First-principles data

MACE-MPA-0 (machine-learned potential) gives AgMnO2 [Cmcm] a unit cell volume (Z = 4) of 214.8 Å³. r²SCAN gives Rb2Ag2ThS4 [C2/m] a unit cell volume of 478.8 Å³, a number of atoms in the cell of 18 and a volume per atom of 26.60 Å³.